Calculated properties

Calculations on Cr<sub>4</sub>SbSe<sub>8</sub> (space group R-3m) with DFT (r2SCAN) yield a DOS at the Fermi level of 0.40 per eV per atom. With DFT (r2SCAN), we obtain for Ta<sub>4</sub>CuGaC<sub>2</sub> (space group P-6m2) a DOS at the Fermi level of 0.40 per eV per atom. Calculations on Sr<sub>2</sub>Cu<sub>4</sub>AgSb<sub>3</sub> (space group P-4m2) with DFT (r2SCAN) yield a DOS at the Fermi level of 0.26 per eV per atom. Calculations on Mn3Si (space group I4/mmm) with DFT (r2SCAN) yield a DOS at the Fermi level of 0.40 per eV per atom.